YCuZnP<sub>2</sub> (P3m1); r2SCAN; electronic dielectric constant 15.6; ionic dielectric constant ε<sub>ion</sub> 9.37; refractive index 3.95; n<sub>max</sub> − n<sub>min</sub> 0.163; normal-incidence reflectance below the band gap 0.355; electronic part of the polarisability (α<sub>el</sub>) 17.5 Å³ per formula unit
Ba<sub>2</sub>AsSe<sub>3</sub>Br (Pnma), Ge on the As site, in the growth environment that most promotes this defect; r²SCAN+rVV10 with HSE06 band edges; formation energy E<sub>f</sub> of the defect with charge +1 for a Fermi level at the top of the valence band 0.89 eV; formation energy E<sub>f</sub> of the defect with charge 0 for a Fermi level at the top of the valence band 1.01 eV; formation energy E<sub>f</sub> of the defect with charge -1 for a Fermi level at the top of the valence band 2.02 eV
Ag<sub>2</sub>ICl<sub>2</sub> (Immm); r²SCAN+rVV10; unscreened free-electron (Drude) plasma energy 2.68 eV; smallest principal value of unscreened ħω_p 0.72 eV; lowest plasmon energy 2.58 eV; threshold photon energy ħω_ib for interband absorption 0.44 eV; above-plasmon transparency window width 2.09 eV; −ε′/ε″ (633 nm) 2.3
Ac<sub>3</sub>Cu<sub>2</sub>MnO<sub>9</sub> (P-3m1); r²SCAN+U shifted to the HSE06 gap; ordinary index n<sub>o</sub> at 589 nm (E ⊥ c) 2.18; refractive index n<sub>c</sub> at 589 nm 3.16
Pt7Al3 (C2/m); r2SCAN; atomic volume 14.7 Å³/atom
HgInAsSe (R3m), +1.12% shear, axes [1-100] and [11-20]; PBEsol; mean distance to the closest neighbouring atom 2.603 Å; shortest Se nearest-neighbour distance 2.632 Å; longest Se bond length in the first coordination shell 2.706 Å
Gd<sub>2</sub>(BO<sub>3</sub>)F<sub>3</sub> (P2<sub>1</sub>/c); r²SCAN shifted to the HSE06 gap; RI (long-wavelength limit) 1.68; electronic dielectric constant 2.83; refractive index at 589 nm 1.69; long-wavelength birefringence 0.026; birefringence at a wavelength of 589 nm 0.026; ν<sub>d</sub> 91
Co<sub>3</sub>Fe<sub>4</sub>(PO<sub>4</sub>)<sub>6</sub> (P-1); r²SCAN+U shifted to the HSE06 gap; index of refraction at 47° to the a-axis for a wavelength of 589 nm 1.89; 589 nm refractive index along an indicatrix axis inclined at 15° to b 1.93; refractive index at 589 nm at 22° to the c axis 1.95
Al5P4As (R3m); HSE06; calculated smallest direct gap 3.137 eV
Ga4Te3 (Pnnm); r²SCAN+rVV10; formation energy relative to the convex hull 85 meV atom⁻¹; cohesive energy (E<sub>coh</sub>) 3.08 eV atom⁻¹; crystal density 5.95 g/cm^3; SOC-corrected formation energy -0.266 eV atom⁻¹
MgPdZn<sub>2</sub> (I4/mmm); r2SCAN; reflectance at a wavelength of 450 nm 64 %; reflectance at a wavelength of 550 nm 62 %; reflectance at a wavelength of 633 nm 63 %; reflectance at a wavelength of 650 nm 64 %
La<sub>4</sub>FeCuCo<sub>2</sub>Ge<sub>8</sub> (Cm), (001) plane strained biaxially by -4.5%; HSE06; mean density of states in a window of roughly ±0.4 eV centred on E<sub>F</sub> 0.296 states/eV per atom; E<sub>strain</sub> 46.01 meV atom⁻¹; average in-plane normal stress (+ tensile, − compressive) -9.008 GPa